First-principles data

- amorphous (La2O3)0.381(SiO2)0.507(Al2O3)0.067(Sc2O3)0.045: HSE06 (remark: a learned potential made the glass) calculated E_gap (incl. tail states) 5.535 eV
- MgSc3N (Cm): r2SCAN elastic stiffness C11 136 GPa, elastic stiffness C12 29.3 GPa, elastic stiffness C13 27.8 GPa, elastic stiffness C22 160 GPa, elastic stiffness C23 55.2 GPa, elastic stiffness C33 152 GPa
- Sc2Ni2O7 (Fd-3m): r2SCAN energy above the convex hull 0.0 meV atom⁻¹, atomization energy per atom 5.66 eV/atom, mass density 5.03 g/cm³
- C13H9BrN2O2 (P21): r2SCAN+rVV10 shifted to the HSE06 gap direct optical absorption onset E_onset at 1 μm⁻¹ 2.92 eV, calculated offset of the absorption onset above the band gap 0.10 eV, direct optical absorption onset E_onset at 10 μm⁻¹ 3.00 eV, α_dir(589 nm) 0.00 per μm, theoretical maximum power conversion efficiency of a 0.5 μm thick solar cell from direct absorption 5.4 %
- Ni9Hf2Te (P4/mmm): r2SCAN formation enthalpy -0.29 eV/atom
- Pt2RbSe3 (R-3m): HSE06 with spin–orbit coupling intrinsic a-axis conductivity normalised by the relaxation time τ at 900 K 0.0014 ×10¹⁸ per Ω m s, intrinsic c-axis conductivity normalised by the relaxation time τ at 900 K 0.00060 ×10¹⁸ per Ω m s
- diamond-cubic silicon (Fd-3m), Sb interstitial migration, 1+ charge state: HSE06 (remark: In r2SCAN a form with the displaced host atom further from the guest, or the host further rearranged, lies up to 0.3 eV below the lowest compact form) energy barrier for three-dimensional migration 0.92 eV
- Rh3Mn2In (P4/mmm), -0.8% uniaxial deformation along [001]: LAK net spin moment 1.55 μB/atom